Simulation summary

Li-V-Os-Pb compound LiVOsPb [F-43m, cubic] by PBEsol => unit cell volume 244.8 Å³, number of atoms in the cell 16
scandium magnesium oxide (Sc6Mg2O) [Fm-3m, cubic] by r2SCAN => unit cell volume (Z = 4) 752.8 Å³, volume per atom 20.91 Å³
CsSn [C2/c] by r2SCAN => unit cell volume (32 atoms) 1580 Å³, volume per atom 49.37 Å³
zirconium titanium nitride (ZrTi7N8) [P2/m, monoclinic] by PBEsol => unit cell volume 154.2 Å³, number of atoms in the cell 16, volume per atom 9.636 Å³
BaCaPBr [R3m] by PET-OMat-S+D3(BJ) (machine-learned potential) => unit cell volume (hexagonal axes) 374.3 Å³, number of atoms in the cell 12
SbS2 [P-3m1, trigonal] by PBEsol => unit cell volume (3 atoms) 69.15 Å³, volume per atom 23.05 Å³
lanthanum bismuth telluride (La3BiTe2) [C2/m, monoclinic] by r2SCAN => unit cell volume 421.8 Å³, number of atoms in the cell 12
Y2PTe2S [P-3m1, trigonal] by PBE => unit cell volume (Z = 1) 147.8 Å³